Computed values

At the a learned potential, harmonic, on a structure that the potential relaxed and DFT didn't level, OsIr2Te6 (Pnma) (element: Te) shows a first phononic band gap edge ratio from a machine-learned interatomic potential (upper/lower, 1 when there is no gap) of 1, a ZPE (MLIP) of 28.3 meV per atom, a S_vib (298 K, MLIP) of 315.0 J/(mol K), an average vibrational frequency of Te from a machine-learning potential of 155 cm⁻¹ and a one-dimensional root-mean-square displacement of tellurium at 298 K (MLIP) of 0.066 Å.
At the PBEsol+DMFT level, CuPd3La2Si4 (P-4m2) shows a linear specific heat coefficient γ of 9.48 mJ/(mol K²).
According to r²SCAN+rVV10, In2BiSe4 (Imma) has an E_hull of 87 meV per atom, a cohesive energy of 3.17 eV per atom, a N(EF) of 0.24 per eV per atom, a bare Sommerfeld coefficient of 4.06 mJ/(mol K²), a mass per unit volume of 6.14 g/cm^3 and a formation energy with SOC of -0.467 eV per atom.
At the r²SCAN level, InHf2B2 (Cmmm) shows an E_hull of 112 meV per atom, a cohesive energy of 6.17 eV per atom, a N(EF) of 0.29 per eV per atom, a bare Sommerfeld coefficient of 3.40 mJ/(mol K²), a mass per unit volume of 11.06 g/cm^3 and a formation energy with SOC of -0.672 eV per atom.
According to r²SCAN, HfTi2CuN (P4/mmm) has an E_hull of 92 meV per atom, a cohesive energy of 5.74 eV per atom, a N(EF) of 0.55 per eV per atom, a bare Sommerfeld coefficient of 6.40 mJ/(mol K²), a mass per unit volume of 8.10 g/cm^3 and a formation energy with SOC of -0.854 eV per atom.
According to r²SCAN+rVV10, Nb2Se3S (P3m1) has an E_hull of 8 meV per atom, a cohesive energy of 5.18 eV per atom, a N(EF) of 0.40 per eV per atom, a bare Sommerfeld coefficient of 5.58 mJ/(mol K²) and a mass per unit volume of 5.82 g/cm^3.
According to r²SCAN+rVV10, a-Ge0.14Te0.36Se0.5 (remark: a learned potential made the glass) has a phonon entropy Sph (T = 300 K) of 5.45 k_B per atom and a zero-point vibrational energy of 23.1 meV per atom.
According to r²SCAN, Zn2Ag2Mg3P4 (P-3m1) has an E_hull of 200 meV per atom, a cohesive energy of 2.78 eV per atom, a N(EF) of 0.09 per eV per atom, a bare Sommerfeld coefficient of 2.3 mJ/(mol K²) and a mass per unit volume of 4.55 g/cm^3.
At the r²SCAN+rVV10 level, SbP5 (Cm) shows a vibrational entropy at 50 K of 22.8 J/(mol K), a vibrational entropy at 100 K of 57.0 J/(mol K), a vibrational entropy at 200 K of 118.8 J/(mol K), a vibrational entropy at 298 K of 167.4 J/(mol K), a vibrational entropy at 600 K of 264.0 J/(mol K) and a vibrational entropy at 1000 K of 338.4 J/(mol K).
According to r²SCAN, NiW2B2 (P4/mbm) has an E_hull of 91 meV per atom, a cohesive energy of 6.96 eV per atom, a N(EF) of 0.35 per eV per atom, a bare Sommerfeld coefficient of 4.05 mJ/(mol K²), a mass per unit volume of 14.43 g/cm^3 and a formation energy with SOC of -0.348 eV per atom.
At the r²SCAN+rVV10 level, a-Si–Se (40 at.% Si and 60 at.% Se) (remark: a learned potential made the glass) shows a phonon entropy Sph (T = 300 K) of 3.96 k_B per atom and a zero-point vibrational energy of 41.6 meV per atom.
Measurements on unstrained Ni3Al (Cu3Au type, Pm-3m) find a Sommerfeld coefficient of 10.74 ×10⁻⁴ k_B/K per atom (zero field, fit with T^2 ln T spin-fluctuation term, heat capacity). At the PBEsol+DMFT level, gamma′-Ni3Al (Pm-3m) (-1% uniaxial strain along [001]) shows a linear specific heat coefficient γ of 21.048 mJ/(mol K²).
In the lab, Be13Pr (Fm-3c) shows a density of 3.076 g/cm³ (X-ray density). According to r²SCAN, Be13Pr (Fm-3c) has an E_hull of 0.0 meV per atom, a N(EF) of 0.19 per eV per atom, a bare Sommerfeld coefficient of 6.2 mJ/(mol K²) and a mass per unit volume of 3.10 g/cm^3.
At the r²SCAN level, Sn4GaCu3La2 (P-4m2) shows an E_hull of 32 meV per atom, a cohesive energy of 4.02 eV per atom, a N(EF) of 0.24 per eV per atom, a bare Sommerfeld coefficient of 5.7 mJ/(mol K²), a mass per unit volume of 7.61 g/cm^3 and a formation energy with SOC of -0.481 eV per atom.
When MnTiO3 (R-3) is measured, the heat capacity is 99.8 J/(mol K) (298 K). At the r²SCAN+U level, MnTiO3 (R3c) shows a CV at 50 K of 9.5 J/(mol K), a CV at 100 K of 36.0 J/(mol K), a CV at 200 K of 76.5 J/(mol K), a CV at 298 K of 96.5 J/(mol K), a CV at 600 K of 116.0 J/(mol K) and a CV at 1000 K of 121.5 J/(mol K).
According to r²SCAN, Ba2Rh2Cu (Immm) has an E_hull of 41 meV per atom, a cohesive energy of 3.92 eV per atom, a N(EF) of 0.70 per eV per atom, a bare Sommerfeld coefficient of 8.30 mJ/(mol K²) and a mass per unit volume of 7.58 g/cm^3.